spin-polarised G0W0 from r2SCAN predicts that O'3-sodium nickel oxide (start: r²SCAN) has an energy of the lowest unoccupied d state above the CBM (G0W0 from r2SCAN) of 0.00 eV.